NbNS [Immm] by r²SCAN+D3(BJ)+SOC -> density of states within about 0.2 eV of the Fermi energy 0.248 states/eV per atom
Am3AlFeS7 [P6_3] by r²SCAN -> first-neighbor distance r(Al–S) 2.23 Å, first-neighbor distance r(Fe–S) 2.43 Å, first-neighbor distance r(Am–S) 2.82 Å